DFT results

## HfN2Ti (R-3m, no. 166)
Eliashberg theory (on r2SCAN's linear response, with PBEsol's spin-orbit correction) results
r2SCAN electronic specific heat coefficient γ, including any spin-orbit correction: 6.59 mJ/(mol K²)
superconducting transition temperature from anisotropic Eliashberg theory in r2SCAN, including any correction for spin-orbit coupling: 11.5 K
electron-phonon coupling constant: 0.80
Tc (isotropic Migdal–Eliashberg): 10.6 K
relative width of the superconducting gap distribution on the Fermi surface in r2SCAN, with any spin-orbit coupling correction: 48 %
London magnetic penetration depth of the defect-free crystal (r2SCAN plus any SOC correction): 38 nm

## OSc4Y (Cmcm, no. 63)
r2SCAN with the coupling to phonons results
r2SCAN electronic specific heat coefficient γ, including any spin-orbit correction: 17.31 mJ/(mol K²)

## CoNi2Sn4 (C2/m, no. 12)
Eliashberg theory (on r2SCAN's linear response, with PBEsol's spin-orbit correction) results
r2SCAN electronic specific heat coefficient γ, including any spin-orbit correction: 11.60 mJ/(mol K²)
superconducting transition temperature from anisotropic Eliashberg theory in r2SCAN, including any correction for spin-orbit coupling: 0.2 K
electron-phonon mass enhancement parameter λ at the r2SCAN level, after any spin-orbit coupling correction: 0.37
isotropic Eliashberg Tc (r2SCAN, SOC-corrected where applicable): 0.1 K
London magnetic penetration depth of the defect-free crystal (r2SCAN plus any SOC correction): 50 nm
intrinsic coherence length ξ0 (r²SCAN, SOC-corrected where applicable): 4170 nm

## ScZr2N3 (Immm)
r2SCAN with the coupling to phonons results
r2SCAN electronic specific heat coefficient γ, including any spin-orbit correction: 5.38 mJ/(mol K²)

## AlB2Ti2 (Cmmm, no. 65)
r2SCAN with the coupling to phonons results
r2SCAN electronic specific heat coefficient γ, including any spin-orbit correction: 4.62 mJ/(mol K²)

## NSn3Zr5 (P63/mcm, no. 193)
Eliashberg theory (on r2SCAN's linear response, with PBEsol's spin-orbit correction) results
r2SCAN electronic specific heat coefficient γ, including any spin-orbit correction: 15.48 mJ/(mol K²)
superconducting transition temperature from anisotropic Eliashberg theory in r2SCAN, including any correction for spin-orbit coupling: 0.5 K
electron-phonon coupling constant: 0.43
isotropic Eliashberg Tc (r2SCAN, SOC-corrected where applicable): 0.5 K
London magnetic penetration depth of the defect-free crystal (r2SCAN plus any SOC correction): 97 nm
intrinsic coherence length ξ0 (r²SCAN, SOC-corrected where applicable): 566 nm

## AlN2Ti4 (Cmcm, no. 63)
r2SCAN with the coupling to phonons results
r2SCAN electronic specific heat coefficient γ, including any spin-orbit correction: 10.61 mJ/(mol K²)

## BiO2Zr2 (I4/mmm, no. 139)
Eliashberg theory (on r2SCAN's linear response, with PBEsol's spin-orbit correction) results
r2SCAN electronic specific heat coefficient γ, including any spin-orbit correction: 4.97 mJ/(mol K²)
superconducting transition temperature from anisotropic Eliashberg theory in r2SCAN, including any correction for spin-orbit coupling: 0.2 K
electron-phonon coupling constant: 0.37
Tc (isotropic Migdal–Eliashberg): 0.2 K
London magnetic penetration depth of the defect-free crystal (r2SCAN plus any SOC correction): 82 nm
intrinsic coherence length ξ0 (r²SCAN, SOC-corrected where applicable): 1994 nm

## H3Li2Pd2 (P4/mmm, no. 123), spin-orbit: if heavy
r2SCAN with the coupling to phonons results
r2SCAN electronic specific heat coefficient γ, including any spin-orbit correction: 4.27 mJ/(mol K²)

## CrB-type YGe (Cmcm), spin-orbit: if heavy
r2SCAN with the coupling to phonons results
r2SCAN electronic specific heat coefficient γ, including any spin-orbit correction: 2.73 mJ/(mol K²)

## Li2RuSi3 (P63/mmc, no. 194), spin-orbit: if heavy
r2SCAN with the coupling to phonons results
r2SCAN electronic specific heat coefficient γ, including any spin-orbit correction: 19.77 mJ/(mol K²)

## C2NbZr2 (C2/m, no. 12)
r2SCAN with the coupling to phonons results
r2SCAN electronic specific heat coefficient γ, including any spin-orbit correction: 7.97 mJ/(mol K²)

## Ti3N (P6322), spin-orbit: if heavy
r2SCAN with the coupling to phonons results
r2SCAN electronic specific heat coefficient γ, including any spin-orbit correction: 3.73 mJ/(mol K²)

## CrRu5B12 (P-62m), spin-orbit: if heavy
r2SCAN with the coupling to phonons results
r2SCAN electronic specific heat coefficient γ, including any spin-orbit correction: 10.18 mJ/(mol K²)

## A15 Mo3Si (Pm-3n, no. 223)
r2SCAN with the coupling to phonons results
r2SCAN electronic specific heat coefficient γ, including any spin-orbit correction: 5.89 mJ/(mol K²)

## ThMg4Rh2 (P42/mnm)
Eliashberg theory (on r2SCAN's linear response, with PBEsol's spin-orbit correction) results
r2SCAN electronic specific heat coefficient γ, including any spin-orbit correction: 10.54 mJ/(mol K²)
superconducting transition temperature from anisotropic Eliashberg theory in r2SCAN, including any correction for spin-orbit coupling: 0.0 K
electron-phonon mass enhancement parameter λ at the r2SCAN level, after any spin-orbit coupling correction: 0.37
isotropic Eliashberg Tc (r2SCAN, SOC-corrected where applicable): 0.0 K
twice the first moment of the Eliashberg function α²F(ω): 94 meV²
logarithmic moment ω_log of the Eliashberg spectral function at the r2SCAN level, after any spin-orbit correction: 10.5 meV

## Sb2Sc3Te (Immm, no. 71)
Eliashberg theory (on r2SCAN's linear response, with PBEsol's spin-orbit correction) results
r2SCAN electronic specific heat coefficient γ, including any spin-orbit correction: 6.37 mJ/(mol K²)
superconducting transition temperature from anisotropic Eliashberg theory in r2SCAN, including any correction for spin-orbit coupling: 0.0 K
electron-phonon coupling constant: 0.20
isotropic Eliashberg Tc (r2SCAN, SOC-corrected where applicable): 0.0 K
electron–phonon coupling constant times mean square phonon energy (r2SCAN, including any spin–orbit correction): 83 meV²
logarithmic moment ω_log of the Eliashberg spectral function at the r2SCAN level, after any spin-orbit correction: 18.0 meV

## C3Cl2Nb2Ti2 (R-3m, no. 166)
r2SCAN with the coupling to phonons results
r2SCAN electronic specific heat coefficient γ, including any spin-orbit correction: 15.05 mJ/(mol K²)

## CoNi4Si8Zn2 (I4/mmm, no. 139), spin-orbit: if heavy
r2SCAN with the coupling to phonons results
r2SCAN electronic specific heat coefficient γ, including any spin-orbit correction: 12.72 mJ/(mol K²)

## N4Y5Zr (C2/m, no. 12)
r2SCAN with the coupling to phonons results
r2SCAN electronic specific heat coefficient γ, including any spin-orbit correction: 9.58 mJ/(mol K²)

## C6Ca2Zn (P-3m1, no. 164), spin-orbit: if heavy
r2SCAN with the coupling to phonons results
r2SCAN electronic specific heat coefficient γ, including any spin-orbit correction: 8.42 mJ/(mol K²)

## Ba2CuNi2 (P63mc, no. 186)
r2SCAN with the coupling to phonons results
r2SCAN electronic specific heat coefficient γ, including any spin-orbit correction: 9.85 mJ/(mol K²)

## NbRu6Sc5 (Immm, no. 71)
r2SCAN with the coupling to phonons results
r2SCAN electronic specific heat coefficient γ, including any spin-orbit correction: 20.21 mJ/(mol K²)

## CoGe4Ni (P4/mmm, no. 123), spin-orbit: if heavy
r2SCAN with the coupling to phonons results
r2SCAN electronic specific heat coefficient γ, including any spin-orbit correction: 4.28 mJ/(mol K²)

## Nb4O12Sr3 (Im-3, no. 204)
r2SCAN with the coupling to phonons results
r2SCAN electronic specific heat coefficient γ, including any spin-orbit correction: 10.63 mJ/(mol K²)